HSE06 run on Ba2ZnO3 (C2/c), Eu on Ba's site, site 8f at 0.24 0.1 0.93 finished: donor level (+1/0) above Ev = 2.45 eV, donor level (+1/0) below Ec = 1.96 eV
r2SCAN run on Hf6Fe5Ir (Cmmm) finished: ρ_calc = 13.45 g/cm³, energy relative to the most stable decomposition products = 54 meV per atom, E_coh per atom = 6.03 eV/atom, density of states at the Fermi level = 0.34 per eV per atom
r2SCAN with spin–orbit coupling run on Y2P4O13 (C2221), mobile holes (h⁺) finished: S at carrier concentration 1e+18 cm⁻³ and T = 300 K = 702 μV/K, S at carrier concentration 1e+19 cm⁻³ and T = 300 K = 504 μV/K, S at carrier concentration 1e+20 cm⁻³ and T = 300 K = 306 μV/K, S at carrier concentration 1e+21 cm⁻³ and T = 300 K = 118 μV/K
r2SCAN run on Cs4U2V2O13 (Pmmn) finished: computed bandgap = 2.42 eV
r2SCAN run on HgSnF6 (R-3) finished: EFG Vzz (Sn) = -1.61 ×10²¹ V/m², electric field gradient asymmetry η at the tin nucleus = 0.00, EFG Vzz (F) = 13.2 ×10²¹ V/m², electric field gradient asymmetry η at the fluorine nucleus = 0.29
r2SCAN+rVV10 run on TlBr(110) with an InSb(110) overlayer finished: separation work = 0.32 J m⁻², minimum distance across the interface d_min = 2.77 Å, interface dipole = 0.37 eV
r2SCAN+D3 run on Te2SO7 (Pmn21), (010) surface finished: surface ionization potential (semilocal DFT) = 8.55 eV, surface χ (semilocal DFT) = 4.47 eV
r2SCAN run on CaCu3Ga2Ta2O12 (Pn-3), at 300 K finished: lattice component of thermal conductivity (κl) = 7.4 W/(m K), lattice contribution to thermal conductivity in the isotopically pure limit = 7.4 W/(m K), κ_lat (grain size 100 nm) = 4.5 W/(m K), thermal diffusivity due to phonons = 2.4 mm²/s, volumetric heat capacity at constant volume = 3.08 MJ/(m³ K), heat-capacity-weighted phonon–phonon linewidth in per cent of frequency = 1.6